K₂CuTaO₄ in P4/mmm; r²SCAN, of the electrons alone, at long wavelengths; refractive index: 2.083; birefringence: 0.175
KHfF₅ in C2/c; r²SCAN, of the electrons alone, at long wavelengths; refractive index: 1.430; birefringence: 0.024
GaAlV₂O₈ in Cm; r²SCAN, of the electrons alone, at long wavelengths; refractive index: 2.212; birefringence: 0.323
ZnMoO4 in P2/c; r²SCAN, of the electrons alone, at long wavelengths; refractive index: 2.340; birefringence: 0.237